Simulation summary

formula, symmetry, functional, remark, ΔH_mix relative to YAl (Pm-3m) and ScAl (Pm-3m) [meV per atom]
cubic Y3ScAl4, #229, WC, doubtful: it includes the strain energy of another functional's geometry, 25.30